Simulation summary

We ran r2SCAN meta-GGA on triclinic Ag<sub>3</sub>F<sub>8</sub> [P-1] and found that its unit cell volume (Z = 1) is 168.6 Å³ and its volume per atom is 15.33 Å³.